Measured properties

formula & method & unit-cell volume [Å³] \\
\hline
Pd15P2 (rhombohedral, R-3, hexagonal axes, Z = 3, X-ray diffraction) & experiment & 747.4 \\